Calculated properties

Crystal; Space group; System; Functional; Remark; Result
AsBa₄BiPb₂Sb₂; Pm; -; r2SCAN; -; lowest zone-center optical phonon frequency (negative if imaginary) 24.70 cm^-1
Tm5Si2Sb2; Cmce; -; r2SCAN; -; ρλ figure of merit along the worst transport axis 57.0 ×10⁻¹⁶ Ω m²
CsF₅SbTl; Cmcm; -; r²SCAN shifted to the HSE06 gap; -; "refractive index extrapolated to infinite wavelength 1.68; high-frequency dielectric constant ε∞ 2.82; refractive index at 589 nm 1.71; static electronic birefringence 0.043; double refraction for 589 nm light 0.044; Abbe value 36"
CrPd14Bi; P4/mmm; -; r²SCAN + SOC; -; "MCA constant 0.18 MJ/m³; magnetic anisotropy energy (MAE) 0.27 meV per magnetic atom; spin part of the magnetisation 0.14 T"
AsCrNdO; P4/nmm; -; r2SCAN; -; "free-carrier plasma frequency 2.49 eV; rms Fermi velocity ⟨v_F²⟩^(1/2) 3.02 ×10⁵ m/s; ρ·λ 25.6 ×10⁻¹⁶ Ω m²; lowest Drude plasma frequency 0.54 eV; maximum plasma frequency 3.03 eV; ρλ product along the best axis 17.4 ×10⁻¹⁶ Ω m²"
Ca5NbN5; Cm; -; r2SCAN; signs depend on the cell's orientation; "piezoelectric modulus d11 5.5 pC/N; piezoelectric modulus d12 -4.0 pC/N; piezoelectric modulus d13 -0.3 pC/N; piezoelectric modulus d15 -4.2 pC/N; piezoelectric modulus d24 4.7 pC/N; piezoelectric modulus d26 -8.1 pC/N"
C₂Ga₂Ti₃V; P3m1; -; r²SCAN+rVV10; -; mean atomic volume 13 Å³ per atom
Al₂Ba₂O₅; P4/mmm; lattice fixed to that of Ba₂Sc₂O₅; HSE06; -; "mean nearest-neighbour (NN) spacing 2.170 Å; avg. NN distance at the Al site (5 neighbors) 2.037 Å"
Ti₂AlC(0001) grown on magnesium germanium phosphide (110); -; -; r²SCAN+rVV10; -; "shortest interatomic distance across the interface 2.42 Å; interface dipole barrier 0.49 eV"
HgMnTe2; R3m; -; r²SCAN+rVV10; -; "magnetic moment at the Hg site -0.08 Bohr magnetons; magnetic moment at the Mn site 3.71 Bohr magnetons"
Ta2MnRh9; P4/mmm; -; r2SCAN; -; "tantalum 5d density of states at the Fermi energy per eV per tantalum atom 0.36; manganese 3d density of states at the Fermi energy per eV per manganese atom 0.49; rhodium 4d density of states at the Fermi energy per eV per rhodium atom 0.69"
B₂CoMo₂; Immm; -; r2SCAN; -; "CIE 1976 lightness 80; CIELAB red-green coordinate a* 0.00; b* coordinate in CIELAB colour space 2; chroma C* 3"